Calculated properties

* Co4Fe(110) (I4/m), thickness t = 13.2 Å: WC magnetic moment 1.97 μB per atom
* Au6MgCa (Pmm2): DFT-r2SCAN mean Bader charge (Ca) 1.41 e, mean Bader charge (Mg) 1.66 e, mean Bader charge (Au) -0.51 e
* AgIn3Sb2Te2 (P-4m2): HSEsol volume 33.4 Å³ per atom
* NbCu2EuSr2O8 (I4/mcm): DFT-r2SCAN magnetisation 0.40 T
* Zr2CuS4 (Fd-3m), element: Cu: r²SCAN+rVV10 binding energy of the loosest Cu atom 0.06 eV, volume that the loosest Cu atom takes up 0.5 Å³, change of the cell's net moment with one Cu atom removed 0.00 μB
* SnSi3C(11-20) (R3m), thickness t = 5.5 Å: DFT-r2SCAN density of states within about 0.2 eV of the Fermi level 0.233 states/eV per atom
* K3CeCd2O6 (C2/m): r²SCAN shifted to the HSE06 gap refractive index at long wavelengths 3.07, electronic permittivity 9.42, birefringence at long wavelengths 2.229, birefringence at 589 nm 1.457, onset of direct absorption at 1 per μm 0.71 eV, calculated onset above band gap 0.00 eV
* ordered Sr1.5Ca0.5SnO4 (Pm): rigid-ion Morse (force field) shear modulus (Hill average) 51.72 GPa, Young's modulus (Hill average) 133.6 GPa, highest zone-centre vibration of the computed cell 692.4 cm⁻¹, energy of mixing from Ca2SnO4 and Sr2SnO4 in the Pbam structure 6.696 meV/atom, Poisson's ratio (Hill average) 0.292, longitudinal speed of sound in a polycrystal 5.688 km/s